Simulation summary

At the r2SCAN+U level, Na2HgMoF4 (I4/m) shows a net magnetic moment μ of 0.00 μ_B/atom.

According to DFT-r2SCAN, Mn2TaGa (Fm-3m) has a net magnetic moment μ of 1.26 μ_B/atom.